First-principles data

Calculations on triclinic YPd4Au7 in P-1 with r2SCAN yield a Drude plasma energy ħΩ_p of 4.59 eV, a square root of the mean-square Fermi velocity of 6.54 ×10⁵ m/s, a resistivity–mean free path product (ρλ) of 16.4 ×10⁻¹⁶ Ω m², an ω_p,min of 4.35 eV, a maximum plasma frequency of 4.99 eV and a product of bulk resistivity and mean free path (ρ_0λ) along the optimal axis of 14.1 ×10⁻¹⁶ Ω m².
Calculations on tetragonal Rh5SnGe in P4/mmm with r2SCAN yield a Drude plasma energy ħΩ_p of 4.44 eV, a square root of the mean-square Fermi velocity of 3.85 ×10⁵ m/s, a resistivity–mean free path product (ρλ) of 10.4 ×10⁻¹⁶ Ω m², an ω_p,min of 4.42 eV, a maximum plasma frequency of 4.45 eV and a product of bulk resistivity and mean free path (ρ_0λ) along the optimal axis of 9.77 ×10⁻¹⁶ Ω m².
With r2SCAN, we obtain for tetragonal Sc3ZrZn4 in P4/mmm a Drude plasma energy ħΩ_p of 3.39 eV, a square root of the mean-square Fermi velocity of 3.44 ×10⁵ m/s, a resistivity–mean free path product (ρλ) of 16.5 ×10⁻¹⁶ Ω m², an ω_p,min of 2.72 eV, a maximum plasma frequency of 3.68 eV and a product of bulk resistivity and mean free path (ρ_0λ) along the optimal axis of 14.2 ×10⁻¹⁶ Ω m².
With r2SCAN, we obtain for cubic Mg4Pd7Ga6 in Im-3m a Drude plasma energy ħΩ_p of 5.45 eV, a square root of the mean-square Fermi velocity of 7.50 ×10⁵ m/s and a resistivity–mean free path product (ρλ) of 13.0 ×10⁻¹⁶ Ω m².
With r2SCAN, we obtain for Pd6AuTe in Fm-3m a Drude plasma energy ħΩ_p of 3.51 eV, a square root of the mean-square Fermi velocity of 2.90 ×10⁵ m/s and a resistivity–mean free path product (ρλ) of 13.0 ×10⁻¹⁶ Ω m².
Calculations on hexagonal TmCuGe in P63/mmc with r2SCAN yield a Drude plasma energy ħΩ_p of 2.93 eV, a square root of the mean-square Fermi velocity of 4.82 ×10⁵ m/s, a resistivity–mean free path product (ρλ) of 33.0 ×10⁻¹⁶ Ω m², an ω_p,min of 1.90 eV, a maximum plasma frequency of 3.33 eV and a product of bulk resistivity and mean free path (ρ_0λ) along the optimal axis of 25.7 ×10⁻¹⁶ Ω m².
With r2SCAN, we obtain for tetragonal YCu2Zn2 in I4/mmm a Drude plasma energy ħΩ_p of 6.71 eV, a square root of the mean-square Fermi velocity of 7.76 ×10⁵ m/s, a resistivity–mean free path product (ρλ) of 8.76 ×10⁻¹⁶ Ω m², an ω_p,min of 6.04 eV, a maximum plasma frequency of 7.02 eV and a product of bulk resistivity and mean free path (ρ_0λ) along the optimal axis of 7.84 ×10⁻¹⁶ Ω m².
Calculations on orthorhombic Cu3GeS4 in Pmn21 with r2SCAN yield a Drude plasma energy ħΩ_p of 2.29 eV, a square root of the mean-square Fermi velocity of 2.64 ×10⁵ m/s, a resistivity–mean free path product (ρλ) of 26.4 ×10⁻¹⁶ Ω m², an ω_p,min of 2.04 eV, a maximum plasma frequency of 2.54 eV and a product of bulk resistivity and mean free path (ρ_0λ) along the optimal axis of 22.3 ×10⁻¹⁶ Ω m².
With r2SCAN+rVV10, we obtain for monoclinic Ba3Au4Sb2 in C2/m a Drude plasma energy ħΩ_p of 3.01 eV, a square root of the mean-square Fermi velocity of 6.35 ×10⁵ m/s, a resistivity–mean free path product (ρλ) of 36.2 ×10⁻¹⁶ Ω m², an ω_p,min of 0.70 eV, a maximum plasma frequency of 3.69 eV and a product of bulk resistivity and mean free path (ρ_0λ) along the optimal axis of 24.1 ×10⁻¹⁶ Ω m².
Calculations on tetragonal NbW4Mo5 in P4/mmm with r2SCAN yield a Drude plasma energy ħΩ_p of 6.69 eV, a square root of the mean-square Fermi velocity of 7.67 ×10⁵ m/s, a resistivity–mean free path product (ρλ) of 8.84 ×10⁻¹⁶ Ω m², an ω_p,min of 6.13 eV, a maximum plasma frequency of 6.95 eV and a product of bulk resistivity and mean free path (ρ_0λ) along the optimal axis of 8.33 ×10⁻¹⁶ Ω m².
Calculations on Ca3Pt3Ga8 in C2/m with r2SCAN yield a Drude plasma energy ħΩ_p of 3.67 eV, a square root of the mean-square Fermi velocity of 5.33 ×10⁵ m/s, a resistivity–mean free path product (ρλ) of 21.6 ×10⁻¹⁶ Ω m², an ω_p,min of 2.55 eV, a maximum plasma frequency of 4.85 eV and a product of bulk resistivity and mean free path (ρ_0λ) along the optimal axis of 12.5 ×10⁻¹⁶ Ω m².
With r2SCAN, we obtain for tetragonal Y10Sn4C3 in I4/mmm a Drude plasma energy ħΩ_p of 1.95 eV, a square root of the mean-square Fermi velocity of 3.06 ×10⁵ m/s, a resistivity–mean free path product (ρλ) of 41.4 ×10⁻¹⁶ Ω m², an ω_p,min of 1.11 eV, a maximum plasma frequency of 2.25 eV and a product of bulk resistivity and mean free path (ρ_0λ) along the optimal axis of 31.0 ×10⁻¹⁶ Ω m².
With r2SCAN, we obtain for tetragonal Y4HfIn5 in P4/mmm a Drude plasma energy ħΩ_p of 3.19 eV, a square root of the mean-square Fermi velocity of 4.69 ×10⁵ m/s, a resistivity–mean free path product (ρλ) of 26.7 ×10⁻¹⁶ Ω m², an ω_p,min of 2.61 eV, a maximum plasma frequency of 3.44 eV and a product of bulk resistivity and mean free path (ρ_0λ) along the optimal axis of 22.7 ×10⁻¹⁶ Ω m².
Calculations on monoclinic Y6Mg2C in C2/m with r2SCAN yield a Drude plasma energy ħΩ_p of 1.00 eV, a square root of the mean-square Fermi velocity of 1.73 ×10⁵ m/s, a resistivity–mean free path product (ρλ) of 91.9 ×10⁻¹⁶ Ω m², an ω_p,min of 0.77 eV, a maximum plasma frequency of 1.25 eV and a product of bulk resistivity and mean free path (ρ_0λ) along the optimal axis of 64.0 ×10⁻¹⁶ Ω m².
Calculations on tetragonal BaMg4Pd2 in P42/mnm with r2SCAN yield a Drude plasma energy ħΩ_p of 4.42 eV, a square root of the mean-square Fermi velocity of 6.52 ×10⁵ m/s, a resistivity–mean free path product (ρλ) of 17.6 ×10⁻¹⁶ Ω m², an ω_p,min of 4.02 eV, a maximum plasma frequency of 5.13 eV and a product of bulk resistivity and mean free path (ρ_0λ) along the optimal axis of 13.2 ×10⁻¹⁶ Ω m².
Calculations on tetragonal Ce2Sc2Si2C in I4/mmm with r2SCAN yield a Drude plasma energy ħΩ_p of 1.18 eV, a square root of the mean-square Fermi velocity of 2.22 ×10⁵ m/s, a resistivity–mean free path product (ρλ) of 108 ×10⁻¹⁶ Ω m², an ω_p,min of 1.08 eV, a maximum plasma frequency of 1.22 eV and a product of bulk resistivity and mean free path (ρ_0λ) along the optimal axis of 99.3 ×10⁻¹⁶ Ω m².
Calculations on Bi2SbAs in R3m with r2SCAN+rVV10 yield a Drude plasma energy ħΩ_p of 2.17 eV, a square root of the mean-square Fermi velocity of 6.12 ×10⁵ m/s, a resistivity–mean free path product (ρλ) of 69.2 ×10⁻¹⁶ Ω m², an ω_p,min of 1.99 eV, a maximum plasma frequency of 2.25 eV and a product of bulk resistivity and mean free path (ρ_0λ) along the optimal axis of 64.4 ×10⁻¹⁶ Ω m².
With r2SCAN, we obtain for YSc3Al8 in P3m1 a Drude plasma energy ħΩ_p of 3.90 eV, a square root of the mean-square Fermi velocity of 4.47 ×10⁵ m/s, a resistivity–mean free path product (ρλ) of 15.6 ×10⁻¹⁶ Ω m², an ω_p,min of 3.82 eV, a maximum plasma frequency of 4.06 eV and a product of bulk resistivity and mean free path (ρ_0λ) along the optimal axis of 15.5 ×10⁻¹⁶ Ω m².
Calculations on monoclinic Ca3Mg4Cu2 in C2/m with r2SCAN yield a Drude plasma energy ħΩ_p of 4.33 eV, a square root of the mean-square Fermi velocity of 5.43 ×10⁵ m/s, a resistivity–mean free path product (ρλ) of 16.0 ×10⁻¹⁶ Ω m², an ω_p,min of 3.94 eV, a maximum plasma frequency of 4.55 eV and a product of bulk resistivity and mean free path (ρ_0λ) along the optimal axis of 14.5 ×10⁻¹⁶ Ω m².
Calculations on W2MnFe3 in P63/mmc with r2SCAN yield a Drude plasma energy ħΩ_p of 2.99 eV, a square root of the mean-square Fermi velocity of 2.32 ×10⁵ m/s, a resistivity–mean free path product (ρλ) of 13.9 ×10⁻¹⁶ Ω m², an ω_p,min of 2.76 eV, a maximum plasma frequency of 3.10 eV and a product of bulk resistivity and mean free path (ρ_0λ) along the optimal axis of 13.7 ×10⁻¹⁶ Ω m².
Calculations on hexagonal Ba3In2Al3 in P63/mmc with r2SCAN yield a Drude plasma energy ħΩ_p of 2.34 eV, a square root of the mean-square Fermi velocity of 3.75 ×10⁵ m/s, a resistivity–mean free path product (ρλ) of 37.0 ×10⁻¹⁶ Ω m², an ω_p,min of 2.17 eV, a maximum plasma frequency of 2.65 eV and a product of bulk resistivity and mean free path (ρ_0λ) along the optimal axis of 29.0 ×10⁻¹⁶ Ω m².
Calculations on orthorhombic Y3MgCuAu2In2 in Amm2 with r2SCAN yield a Drude plasma energy ħΩ_p of 3.69 eV, a square root of the mean-square Fermi velocity of 4.64 ×10⁵ m/s, a resistivity–mean free path product (ρλ) of 18.9 ×10⁻¹⁶ Ω m², an ω_p,min of 2.39 eV, a maximum plasma frequency of 5.35 eV and a product of bulk resistivity and mean free path (ρ_0λ) along the optimal axis of 9.33 ×10⁻¹⁶ Ω m².
With r2SCAN, we obtain for tetragonal Ti2RhPd in P4/mmm a Drude plasma energy ħΩ_p of 4.07 eV, a square root of the mean-square Fermi velocity of 3.45 ×10⁵ m/s, a resistivity–mean free path product (ρλ) of 11.6 ×10⁻¹⁶ Ω m², an ω_p,min of 2.98 eV, a maximum plasma frequency of 4.52 eV and a product of bulk resistivity and mean free path (ρ_0λ) along the optimal axis of 9.50 ×10⁻¹⁶ Ω m².
Calculations on Sr2CaPd3As4 in P-4m2 with r2SCAN yield a Drude plasma energy ħΩ_p of 3.08 eV, a square root of the mean-square Fermi velocity of 4.68 ×10⁵ m/s, a resistivity–mean free path product (ρλ) of 25.3 ×10⁻¹⁶ Ω m², an ω_p,min of 1.64 eV, a maximum plasma frequency of 3.59 eV and a product of bulk resistivity and mean free path (ρ_0λ) along the optimal axis of 19.1 ×10⁻¹⁶ Ω m².